Computed values

DFT (r2SCAN) run on tantalum niobium carbide TaNbC2 in #166, (10-14) surface plane, outermost layer TaNbC2, subsurface TaNbC2 finished: work function = 3.62 eV
DFT (r2SCAN) run on WTc intermetallic in #131, (210) surface plane finished: work function = 4.54 eV
DFT (r2SCAN) run on BaZnAl2 intermetallic in #166, (11-20) surface plane, 4.3 Å film finished: work function = 3.39 eV
DFT (r2SCAN) run on MnTl3 in P42/mnm, (101) surface finished: work function = 3.80 eV
DFT (r2SCAN) run on Cu7Be6 intermetallic in #139, (110) surface plane finished: work function = 5.07 eV
DFT (r2SCAN) run on CuAuSn in I4/mmm, (101) surface, ending in half a plane of Cu over Au finished: work function = 4.57 eV
r²SCAN+rVV10 run on Hf2AuAl3 intermetallic in #166, (02-21) surface plane finished: work function = 4.22 eV
DFT (r2SCAN) run on Y3Zn4Si4 in Immm, (110) surface finished: work function = 3.94 eV
DFT (r2SCAN) run on SrAgAl6 intermetallic in #123, (100) surface plane, outermost layer 4 Al, subsurface SrAgAl2 finished: work function = 4.56 eV
r²SCAN+D4 run on zirconium tantalum selenide Zr3TaSe8 in #164, (0001) surface plane finished: work function = 5.13 eV
DFT (r2SCAN) run on BSc2SeSi(11-24) surface in #194 finished: work function = 3.54 eV
SCAN+rVV10 run on hafnium titanium telluride HfTi2Te6 in #162, nanosheet, 2 layers (remark: doubtful) finished: work function = 4.95 eV
DFT (r2SCAN) run on Y3GaSe2 in Immm, (010) surface, 5.7 Å film (remark: doubtful) finished: work function = 3.27 eV
DFT (r2SCAN) run on Hf2Pd2InBi intermetallic in #122, (001) surface plane, outermost layer Hf2InBi, subsurface 2 Pd finished: work function = 3.83 eV
DFT (r2SCAN) run on Ti2Ni3Zn in P63/mmc, (10-12) surface finished: work function = 3.85 eV
DFT (r2SCAN) run on samarium nickel boride SmNiB4 in #65, (021) surface plane, no spin finished: work function = 3.82 eV